Computed values

At the EAM (force field) level, Ni3CuAl2 (space group Cmmm) (remark: doubtful: it relaxed to a cell whose proportions differ from the given one's by over 8%) shows a cell volume (Z = 2) of 156.3 Å³.

According to r2SCAN, YMn2ReO6 (space group P2_1, #4) has a unit cell volume (Z = 2) of 227.8 Å³.